[DFT-PBEsol] BaSrZrSnO6 (P4/mmm, no. 123): conventional cell volume (Z = 2) = 281.1 Å³
[MACE-MPA-0 (machine-learned potential)] La4Au2Zn3Ag3 (Fmm2): cell volume = 1163 Å³, number of formula units Z = 4, volume per atom = 24.22 Å³